Computed values

Task: estimate the r2SCAN with HSE06 band edges result for Se on Cd's site in CdBeSe2 (space group Pna21).
Answer: emission width at 300 K (hole capture at charge -1) 0.50 eV

Q: What does r2SCAN with HSE06 band edges give for Co at the Li position in SrLi2GeS4 (space group I-42m)?
A: The emission width at 300 K (hole capture at charge 0) is 0.35 eV.

Q: What does r2SCAN with HSE06 band edges give for Fe at the Au position in Au2O3 (space group Fdd2)?
A: The emission width at 300 K (electron capture at charge +1) is 0.40 eV.

Q: What does r2SCAN with HSE06 band edges give for Li vacancy in Rb2Li2SiO4 (space group P-1) (site 2i at 0.43 0.19 0.44) (remark: further charges may be stable)?
A: The emission width at 300 K (electron capture at charge 0) is 0.76 eV.

Task: estimate the r2SCAN+rVV10 with HSE06 band edges result for F on Se's site in InSbSe (space group Pm) (site 1b at 0.08 0.5 0.81).
Answer: emission width at 300 K (hole capture at charge -1) 0.32 eV

Q: What does r2SCAN with HSE06 band edges give for O vacancy in Mg3ZnO4 (space group P-43m) (remark: further charges may be stable)?
A: The emission width at 300 K (electron capture at charge +2) is 0.61 eV.

Task: estimate the HSE06 result for Ti at the Zn position in zincblende ZnSe.
Answer: emission width at 300 K (hole capture at charge 0) 0.30 eV

Q: What does DD-RSH-CAM give for Sr at the In position in zincblende InP?
A: The emission width at 300 K (electron capture at charge 0) is 0.30 eV.

Q: What does r2SCAN with HSE06 band edges give for a Cu monovacancy in AlMg2CuSe4 (space group I-42m) (remark: further charges may be stable)?
A: The emission width at 300 K (electron capture at charge 0) is 0.25 eV.

Q: What does r2SCAN with HSE06 band edges give for F at the O position in Ba3Si2B6O16 (space group P-1) (Wyckoff position 2i (0.2, 0.32, 0.99))?
A: The emission width at 300 K (hole capture at charge -1) is 1.10 eV.

Q: What does r2SCAN+rVV10 with HSE06 band edges give for Cr at the Mg position in Cd2MgSe2S (space group Cmc2_1)?
A: The emission width at 300 K (electron capture at charge +1) is 0.33 eV.

Q: What does r2SCAN+rVV10 with HSE06 band edges give for Ta at the W position in WOF4 (space group I4) (remark: further charges may be stable)?
A: The emission width at 300 K (electron capture at charge 0) is 0.83 eV.